{"formula": "Al₃TaW₃N₈", "sg": "No. 194", "xc": "r2SCAN meta-GGA", "cell volume V [Å³]": 287.7, "number of atoms in the cell": 30}
{"formula": "TiNbGaC", "sg": "P-6m2", "xc": "HSE06 hybrid DFT", "cell volume V [Å³]": 110.5, "number of atoms in the cell": 8}
{"formula": "Sc₂PBr", "sg": "No. 123", "xc": "RPBE", "cell volume V (Z = 1) [Å³]": 77.80}
{"formula": "Sc2ZrAg3", "sg": "P4/mmm", "xc": "MACE-MPA-0 (machine-learned potential)", "cell volume V [Å³]": 122.9, "number of atoms in the cell": 6}
{"formula": "Heusler AuAgZn₂", "xc": "DFT (PBE)", "cell volume V (16 atoms) [Å³]": 258.3}
{"formula": "CuNi", "sg": "P4/mmm", "xc": "PET-OMat-S (machine-learned potential)", "cell volume V [Å³]": 67.41, "number of formula units Z": 3, "volume per atom [Å³]": 11.24}
{"formula": "ZrTiSi2", "sg": "Pmc21", "xc": "DFT (PBE)", "cell volume V [Å³]": 131.5, "number of atoms in the cell": 8, "volume per atom [Å³]": 16.44}
{"formula": "HSbS₂", "sg": "No. 12", "xc": "DFT-LDA", "cell volume V [Å³]": 306.8, "number of atoms in the cell": 16}
{"formula": "AgCrS2", "sg": "R3m", "xc": "PET-OMat-S (machine-learned potential)", "cell volume V (hexagonal axes, Z = 3) [Å³]": 222.1}
{"formula": "Al₂InGaO₆", "sg": "No. 164", "xc": "DFT (PBEsol)", "cell volume V [Å³]": 102.6, "number of formula units Z": 1}
{"formula": "La₃LuSe₆", "sg": "No. 58", "xc": "B3LYP", "cell volume V [Å³]": 1148, "number of formula units Z": 4}
{"formula": "Cr₃PtN", "sg": "No. 221", "xc": "optB88-vdW", "remark": "not the ground state; doubtful", "cell volume V (5 atoms) [Å³]": 56.26, "volume per atom [Å³]": 11.25}
{"formula": "barium hexagallate (BaGa₁₂O₁₉)", "sg": "No. 186", "xc": "HSE06 hybrid DFT", "cell volume V (Z = 2) [Å³]": 672.6}
{"formula": "W2Ni3Co3", "sg": "Amm2", "xc": "DFT (PBEsol)", "cell volume V [Å³]": 180.8, "number of atoms in the cell": 16}
{"formula": "ordered Zn₀.₅Cd₀.₅O", "sg": "No. 8", "xc": "MACE-MPA-0 (machine-learned potential)", "cell volume V [Å³]": 232.3, "number of atoms in the cell": 16}
{"formula": "GaB₃N₂Sb₂", "sg": "No. 44", "xc": "rev-vdW-DF2", "cell volume V (16 atoms) [Å³]": 267.1, "volume per atom [Å³]": 16.69}
{"formula": "Pt₂CdGa₃", "sg": "No. 224", "xc": "DFT (PBEsol)", "cell volume V [Å³]": 220.5, "number of formula units Z": 2, "volume per atom [Å³]": 18.37}
{"formula": "Bi₂Mg₄O₉", "sg": "No. 60", "xc": "r2SCAN meta-GGA", "cell volume V [Å³]": 696.0, "number of formula units Z": 4}
{"formula": "ordered Ga₀.₅Al₀.₂₅In₀.₂₅As₀.₇₅Sb₀.₂₅", "sg": "No. 8", "xc": "PET-OMat-S (machine-learned potential)", "cell volume V (16 atoms) [Å³]": 425.7, "volume per atom [Å³]": 26.61}
{"formula": "Hf₄Ru₇As₆", "sg": "No. 229", "xc": "r2SCAN meta-GGA", "cell volume V [Å³]": 532.1, "number of atoms in the cell": 34}
{"formula": "Sr₆RhGa₂", "sg": "No. 189", "xc": "DFT (PBEsol)", "cell volume V [Å³]": 294.8, "number of formula units Z": 1}
{"formula": "CuCo₅S₈", "sg": "No. 216", "xc": "PET-OMat-S (machine-learned potential)", "cell volume V [Å³]": 827.2, "number of atoms in the cell": 56}
{"formula": "RTP (rubidium titanyl phosphate)", "xc": "DFT (PBE)", "cell volume V (Z = 8) [Å³]": 924.2}
{"formula": "Cu3In", "sg": "I4/mmm", "xc": "PET-MAD-S 1.6 (machine-learned potential)", "cell volume V (Z = 2) [Å³]": 110.4}